First-principles data

crystal, symmetry, case, functional, remark, result
Na3Cd2CoO6, C2/m, -, HSE06, -, calculated direct gap Eg^dir 0.61 eV
triclinic C₆H₄F₈N₂O₆, "P1̄, triclinic", -, LDA, -, calculated smallest valence-to-conduction band gap at the same k-point 4.328 eV
triclinic KFeH₄P₄O₁₄, "P1̄, triclinic", -, r2SCAN+U+rVV10, -, maximum atomic magnetic moment μ_max 4.09 μ_B; magnetization 0.00 T; min(E_non-FM) − EFM -2 meV per magnetic atom
orthorhombic Hf₂N₂S, "Immm, orthorhombic", -, "derived from AMSET without the carriers' screening of phonons (r2SCAN's bands fitted to HSE06's, with spin-orbit coupling), and from the phonons' Boltzmann equation (r2SCAN+rVV10)", -, "ZT_max (p-type, T = 600 K, κph scaled from 300 K) 0.0474"
orthorhombic strontium monofluoride, "Fddd, orthorhombic", -, r2SCAN, -, 400–700 nm absorption cross section per volume of a sphere in water in the small-particle limit 43 μm²/μm³; 700–1350 nm absorption cross section per volume of a sphere in water in the small-particle limit 21 μm²/μm³
rhombohedral Zr₃Ni₈Zn, "R3m, rhombohedral", -, r2SCAN, -, shear modulus μ 78.0 GPa; Young's modulus E 205 GPa; ν 0.31; volumetric mass density 8.47 g cm⁻³; incompressibility K 182 GPa; universal anisotropy index A^U 0.17
trigonal CoSbAsO₆, "P3̄1c, trigonal", at 600 K, r2SCAN+U, -, lattice thermal conductivity κL 5.5 W m-1 K-1; κ_lat without phonon-isotope scattering 5.5 W m-1 K-1; lattice thermal conductivity κL for 100 nm grains 4.2 W m-1 K-1; lattice component of thermal diffusivity 1.6 mm²/s; isochoric volumetric heat capacity 3.49 MJ/(m³ K); heat-capacity-weighted anharmonic linewidth (% of frequency) 2.5
GeBiO2I, I4mm, -, WC, -, 50th-percentile optical transition energy 4.852 eV
orthorhombic La₁₁Ir₄In₉, "Cmmm, orthorhombic", -, r2SCAN, -, first-neighbor distance r(La–Ir) 2.84 angstrom; first-neighbor distance r(Ir–In) 3.01 angstrom; first-neighbor distance r(La–In) 3.35 angstrom
monoclinic Ca₂Cu₂Zn₃, "C2/m, monoclinic", -, r2SCAN, -, unscreened Drude plasma energy 5.55 eV; minimum unscreened plasma energy over polarizations 4.10 eV; lowest plasmon energy 11.43 eV; Q_LSP (−ε′/ε″) at 633 nm 1.3; fraction of incident sunlight absorbed by an opaque specimen 28 %; visible light transmission (VLT) through a 10 nm film 42 %
CrB-type ScSi, Cmcm, at 4 GPa, PBEsol, -, volume per atom 17.1 Å³/atom
Pb2HfOS3, Immm, on the lattice of Ba2HfOS3, DD-r2SCANH, -, calculated electronic band gap 1.73 eV
Rb4HClBr2, P2/m, -, LDA, without LO-TO splitting, maximum zone-center phonon frequency (no LO-TO splitting) 398 cm^-1
cubic Er₂Mn₂O₇, "Fd3̄m, cubic", at 600 K, r2SCAN+U, -, frequency at 50% cumulative lattice thermal conductivity 64 cm^-1; frequency at 90% cumulative lattice thermal conductivity 339 cm^-1
KVBrCl6, C2, -, r2SCAN+rVV10, -, calculated direct gap Eg^dir 0.71 eV
monoclinic RbKMoS₄, "P2₁/m, monoclinic", -, r2SCAN+rVV10, -, volume per atom 28.4 Å³/atom